Simulation summary

Within DFT (PBEsol), MnIr4CuGa2 [P4/mmm] (remark: not the ground state) is found to have a volume of the unit cell (8 atoms) of 106.8 Å³ and a volume per atom of 13.34 Å³. Within PW91, Pb2STe [R-3m] is found to have a volume of the unit cell (hexagonal axes) of 368.9 Å³, a number of formula units Z of 3 and a volume per atom of 30.74 Å³. Within DFT (PBEsol), KHfPBr2 [P-6m2] is found to have a volume of the unit cell (5 atoms) of 151.3 Å³. Within r2SCAN meta-GGA, orthorhombic Ca2MoCu [#26] is found to have a volume of the unit cell of 2232 Å³ and a number of atoms in the cell of 80. Within r2SCAN meta-GGA, rhombohedral VTc(SO4)3 [#146] is found to have a volume of the unit cell (hexagonal axes, Z = 6) of 1341 Å³. Within r2SCAN meta-GGA, orthorhombic Ti2VC3 [#71] is found to have a volume of the unit cell (Z = 2) of 116.2 Å³. LaCuP [P63/mmc] was studied in DFT (PBEsol), where its volume of the unit cell equals 116.0 Å³ and its number of formula units Z equals 2. tetragonal Mg2PdSn2 [#141] was studied in r2SCAN meta-GGA, where its volume of the unit cell equals 429.0 Å³ and its number of atoms in the cell equals 20. triclinic Li3B13N14 [#1] was studied in r2SCANh, where its volume of the unit cell equals 561.6 Å³ and its number of formula units Z equals 2. Within r2SCAN meta-GGA, FeSe2 [Pa-3] is found to have a volume of the unit cell (Z = 4) of 192.1 Å³. Within PET-OMat-S (machine-learned potential), rhombohedral PtCoSi4 [#166] is found to have a volume of the unit cell (hexagonal axes, Z = 3) of 260.3 Å³. rhombohedral AuScO2 [#166] was studied in B3LYP, where its volume of the unit cell (hexagonal axes) equals 171.2 Å³, its number of formula units Z equals 3 and its volume per atom equals 14.27 Å³. rhombohedral Lu2BiSbO6 [#146] was studied in PET-MAD-S 1.6 (machine-learned potential), where its volume of the unit cell (hexagonal axes) equals 481.7 Å³, its number of formula units Z equals 3 and its volume per atom equals 16.06 Å³. Within r2SCAN meta-GGA, tetragonal BaSrO2 [#123] is found to have a volume of the unit cell of 232.3 Å³, a number of formula units Z of 3 and a volume per atom of 19.36 Å³. Within vdW-DF2, monoclinic Sc4InSeS2 [#10] is found to have a volume of the unit cell of 173.3 Å³, a number of formula units Z of 1 and a volume per atom of 21.66 Å³. tetragonal LaVON [#129] was studied in r2SCAN meta-GGA, where its volume of the unit cell (Z = 2) equals 132.2 Å³ and its volume per atom equals 16.53 Å³. tetragonal CuGa [#123] was studied in PET-MAD-S 1.6 (machine-learned potential), where its volume of the unit cell equals 26.80 Å³, its number of atoms in the cell equals 2 and its volume per atom equals 13.40 Å³. AgCuAl2S2Te2 [C2] was studied in HSE06 hybrid DFT, where its volume of the unit cell equals 389.6 Å³, its number of formula units Z equals 2 and its volume per atom equals 24.35 Å³. CuAl2O4 [Fd-3m] was studied in DFT (PBEsol), where its volume of the unit cell equals 527.5 Å³ and its number of formula units Z equals 8. YRu(BO3)2 [R-3] was studied in r2SCAN meta-GGA, where its volume of the unit cell (hexagonal axes, Z = 3) equals 315.9 Å³. Within PET-OMAD-S (machine-learned potential), monoclinic CsSbN [#12] is found to have a volume of the unit cell (12 atoms) of 446.6 Å³. Within DFT (PBEsol), monoclinic TaIr5 [#12] is found to have a volume of the unit cell of 174.1 Å³ and a number of atoms in the cell of 12. Within r2SCAN meta-GGA, trigonal ZrSeS [#164] is found to have a volume of the unit cell (6 atoms) of 152.3 Å³. Within WC, cubic perovskite potassium germanium iodide is found to have a volume of the unit cell (5 atoms) of 200.1 Å³.